DFT results

Compound & Symmetry & Case & Method & Result \\
\hline
Pd4Cu3In & P4/mmm & - & r²SCAN & electric field gradient (EFG) V_zz at palladium nuclei -2.56 ×10²¹ V/m²; EFG asymmetry parameter η at the Pd site 0.52; modulus of the palladium nuclear quadrupole coupling e²Qq/h 40.9 MHz; position of the highest-frequency peak in the palladium NQR spectrum 11.7 MHz; electric field gradient (EFG) V_zz at indium nuclei -1.90 ×10²¹ V/m²; EFG asymmetry parameter η at the In site 0.00 \\
Ba2Zn2SiGa & P-6m2 & - & r²SCAN & (ρλ)_c 316.0 10⁻¹⁶ Ω m² \\
Sb2XeF12 & P21 & - & r²SCAN+rVV10 shifted to the HSE06 gap & refractive index at 589 nm nearly normal to the ab plane 1.46; index of refraction for b-polarized light (589 nm) 1.52; refractive index at 589 nm in a direction 3° from the a axis 1.54 \\
Ge2Si7C & R3m & - & GGA-PBEsol & volume 18.5 Å3/atom \\
NiCu7 & Fm-3m & - & r²SCAN & vibrational Helmholtz energy A_vib at 50 K 33 meV/atom; vibrational Helmholtz energy A_vib at 100 K 30 meV/atom; vibrational Helmholtz energy A_vib at 200 K 14 meV/atom; vibrational Helmholtz energy A_vib at 298 K -12 meV/atom; vibrational Helmholtz energy A_vib at 600 K -137 meV/atom; vibrational Helmholtz energy A_vib at 1000 K -362 meV/atom \\
Na2Cr2AsS6 & C2/m & - & r²SCAN & energy above the convex hull 9 meV/atom; cohesive energy of the solid 3.65 eV/atom; calculated density 3.21 g cm⁻³ \\
Ba5Sc6O14 & Cmc2_1 & - & r²SCAN & nearest-neighbour Sc–O distance 1.93 Å; nearest-neighbour Ba–O distance 2.60 Å \\
BaMg2P2O8 & P-3 & under biaxial strain of -3% in the (0001) plane & HSE & calculated smallest valence-to-conduction band gap at the same k-point 6.806 eV; E(ε) − E(0) 10.84 meV/atom; half-trace of the in-plane stress tensor (compression negative) -3.628 GPa \\
Sr3MgZn & Cmcm & - & r²SCAN & imaginary part of the dielectric constant due to interband transitions at 3 eV 4.9; imaginary part of the dielectric constant due to interband transitions at 5 eV 1.4 \\
Zn4SeTe3 & R3m & - & GGA-PBEsol & hole effective mass (harmonic mean over directions) 0.187 m0; Hill shear modulus 24.86 GPa; Young's modulus (Voigt–Reuss–Hill average) 64.50 GPa; elastic constant C11 91.36 GPa; elastic constant C12 36.03 GPa \\
InAl2N3 & Cc & - & r²SCAN & vibrational Helmholtz energy A_vib at 50 K 86 meV/atom; vibrational Helmholtz energy A_vib at 100 K 85 meV/atom; vibrational Helmholtz energy A_vib at 200 K 79 meV/atom; vibrational Helmholtz energy A_vib at 298 K 68 meV/atom; vibrational Helmholtz energy A_vib at 600 K 2 meV/atom; vibrational Helmholtz energy A_vib at 1000 K -139 meV/atom \\
La4RuZn & F-43m & - & r²SCAN & modulus of the zinc nuclear quadrupole coupling e²Qq/h 2.38 MHz; position of the highest-frequency peak in the zinc NQR spectrum 0.713 MHz \\
KVF2Cl2 & P4/mmm & - & r²SCAN & min. optical phonon freq. at Γ (imag. as negative) 62.84 cm⁻¹ \\
magnesium oxide & Fm-3m & magnesium vacancy neighboring lithium on the magnesium site & HSE & net magnetic moment of the defect with charge 0 1 Bohr magnetons; net magnetic moment of the defect with charge -1 2 Bohr magnetons; net magnetic moment of the defect with charge -2 1 Bohr magnetons; net magnetic moment of the defect with charge -3 0 Bohr magnetons \\
TiNi6Zn3 & P2_1/m & - & r²SCAN & maximum ρλ over the transport axes 31.2 ×10⁻¹⁶ Ω m² \\
Y3ScS6 & R-3 & at 300 kelvin & r²SCAN & phonon frequency below which 50% of the heat is carried for a grain size of 100 nm 58 cm⁻¹; phonon frequency below which 90% of the heat is carried for a grain size of 100 nm 143 cm⁻¹ \\
La2Ni4PtAs3 & P-4m2 & - & r²SCAN & R(450 nm) 42 %; R(550 nm) 45 %; R(633 nm) 50 %; R(650 nm) 51 % \\
Heusler ErCu2In & - & - & r²SCAN & bare conduction-electron plasma energy E_p 5.16 eV; lowest volume plasmon energy E_p 13.54 eV; percentage of solar radiation absorbed by an opaque slab 44 %; VLT (10 nm film) 26 %; average interband ε₂ between 800 and 2500 nm 21 \\
Ta3Mo & P2/m & - & r²SCAN & electronic DOS in a window of about ±0.2 eV centered on the Fermi energy 0.988 states/eV per atom; average v_F 4.682 10⁵ m/s; direction-averaged Drude plasma frequency 6.869 eV; orientation-averaged ρλ product 6.260 10⁻¹⁶ Ω m² \\
BaSrZn2 & P4/mmm & - & r²SCAN & average QTAIM atomic volume of Ba 31.0 Å³; average QTAIM atomic volume of Sr 22.3 Å³; average QTAIM atomic volume of Zn 36.4 Å³ \\
LuRh3C & Pm-3m & - & HSE06 + SOC & intrinsic thermopower at room temperature with a scattering rate proportional to the density of states 54 uV/K; intrinsic thermopower at 600 K with a scattering rate proportional to the density of states 84 uV/K; intrinsic thermopower at 900 K with a scattering rate proportional to the density of states 64 uV/K \\
chalcopyrite magnesium germanium phosphide & - & interstitial phosphorus & r²SCAN with HSE06 band edges & spectral width of the emission at room temperature (h⁺ capture, initial q = -1) 0.28 eV \\
NbSe2Cl2 & P-1 & at 600 kelvin & r²SCAN+rVV10 & phonon frequency at which cumulative κ_lat reaches 50% of the total 39 cm⁻¹; phonon frequency at which cumulative κ_lat reaches 90% of the total 80 cm⁻¹ \\
Sc3HfAl4 & Pmma & - & r²SCAN & total magnetic moment per atom 0.00 μ_B/atom \\